DFT results

Calculations on NbWPd8 (P4/m) with r2SCAN yield a unit cell volume (10 atoms) of 150.8 Å³ and a volume per atom of 15.08 Å³. Calculations on C₁₆H₂₀N₂ (P2₁/c, monoclinic) with r²SCAN+rVV10 yield a unit cell volume (Z = 2) of 636.9 Å³. With PBEsol, we obtain for NbLaMg₂O₆ (Fm3̄m, cubic) a unit cell volume of 608.9 Å³, a number of atoms in the cell of 40 and a volume per atom of 15.22 Å³. Calculations on Mg₂TeS (Cm, monoclinic) with HSE06+D3(BJ) yield a unit cell volume of 204.4 Å³, a number of formula units Z of 2 and a volume per atom of 25.54 Å³. With rigid-ion Morse (force field), we obtain for SrTiO3 (R3m) (remark: doubtful) a unit cell volume (hexagonal axes) of 181.1 Å³, a number of formula units Z of 3 and a volume per atom of 12.07 Å³. With r²SCAN+rVV10, we obtain for Sn2BiTaO6 (Pmm2) a unit cell volume (10 atoms) of 160.8 Å³ and a volume per atom of 16.08 Å³. Calculations on TlO₃Cl (R3m, rhombohedral) with TM yield a unit cell volume (hexagonal axes, Z = 3) of 242.4 Å³. Calculations on KHS (Cmcm, orthorhombic) with r2SCAN yield a unit cell volume (12 atoms) of 272.1 Å³. With PET-OMat-S+D3(BJ) (machine-learned potential), we obtain for Na2ZnSiTe4 (I-4) a unit cell volume of 494.7 Å³, a number of formula units Z of 2 and a volume per atom of 30.92 Å³. Calculations on BrF₅ (I4, tetragonal) with r2SCAN yield a unit cell volume (12 atoms) of 181.1 Å³ and a volume per atom of 15.09 Å³. Calculations on Bi₃La₄Te (Fmmm, orthorhombic) with PBEsol yield a unit cell volume (32 atoms) of 1107 Å³. With EAM (force field), we obtain for Ti2W3 (R-3m) a unit cell volume (hexagonal axes) of 251.2 Å³ and a number of atoms in the cell of 15.